DFT results

- Sb2O3F3 (R32): r2SCAN lowest principal plasma energy 3.26 eV, plasma frequency anisotropy ω_p,mid/ω_p,max along the principal axes 0.86, solar-weighted absorptance of a planar surface 50 %, plasmonic quality factor −ε_1/ε_2 at 555 nm 0.00, 555 nm reflectivity 3 %
- cubic scandium oxide (Sc3O4) (Pm-3m): r2SCAN lowest principal plasma energy 4.48 eV, plasma frequency anisotropy ω_p,mid/ω_p,max along the principal axes 1, solar-weighted absorptance of a planar surface 42 %, visible light transmission (VLT) at 10 nm film thickness 93 %, plasmonic quality factor −ε_1/ε_2 at 633 nm 1.72, 633 nm reflectivity 60 %
- Cu3GaS4 (I-42m): r2SCAN lowest principal plasma energy 3.61 eV, plasma frequency anisotropy ω_p,mid/ω_p,max along the principal axes 1, solar-weighted absorptance of a planar surface 51 %, visible light transmission (VLT) at 200 nm film thickness 24 %, plasmonic quality factor −ε_1/ε_2 at 555 nm 0.00, 555 nm reflectivity 4 %
- tetragonal cesium oxide (Cs8O) (I4/m): r2SCAN lowest principal plasma energy 1.58 eV, plasma frequency anisotropy ω_p,mid/ω_p,max along the principal axes 0.56, solar-weighted absorptance of a planar surface 51 %, visible light transmission (VLT) at 200 nm film thickness 10 %, plasmonic quality factor −ε_1/ε_2 at 555 nm 0.24, 555 nm reflectivity 26 %
- rhombohedral mercury lead antimonide (HgPb2Sb2) (R-3m), wavelength: 633, thickness: 10: r2SCAN lowest principal plasma energy 7.37 eV, plasma frequency anisotropy ω_p,mid/ω_p,max along the principal axes 0.95, 633 nm reflectivity 75 %, plasmonic quality factor −ε_1/ε_2 at 633 nm 1.15, color coordinate L* 88, CIE a* 2
- trigonal lithium calcium scandium oxide (Li2Ca3Sc4O8) (P-3m1): r2SCAN lowest principal plasma energy 0.20 eV, plasma frequency anisotropy ω_p,mid/ω_p,max along the principal axes 1, solar-weighted absorptance of a planar surface 38 %, visible light transmission (VLT) at 200 nm film thickness 0.00 %, plasmonic quality factor −ε_1/ε_2 at 555 nm 1.84, 555 nm reflectivity 76 %
- trigonal ScSiS (P3m1), wavelength: 633, thickness: 10: PBEsol lowest principal plasma energy 0.80 eV, plasma frequency anisotropy ω_p,mid/ω_p,max along the principal axes 1, 633 nm reflectivity 23 %, plasmonic quality factor −ε_1/ε_2 at 633 nm 0.00, color coordinate L* 56, CIE a* 3
- rhombohedral Mg2PtAuSnSb (R3m): r²SCAN+rVV10 lowest principal plasma energy 5.87 eV, plasma frequency anisotropy ω_p,mid/ω_p,max along the principal axes 1, solar-weighted absorptance of a planar surface 37 %, visible light transmission (VLT) at 10 nm film thickness 70 %, plasmonic quality factor −ε_1/ε_2 at 633 nm 1.20, 633 nm reflectivity 59 %